According to r²SCAN, Ir3Zn (C2/m) has a plasma energy of 5.45 eV, an rms band velocity at the Fermi level of 4.82 ×10⁵ m/s, a ρ_0 × λ of 9.02 ×10⁻¹⁶ Ω m², a minimum plasma energy ħω_p of 3.37 eV, a ħω_p (max) of 6.93 eV and a ρλ product along the best axis of 5.70 ×10⁻¹⁶ Ω m².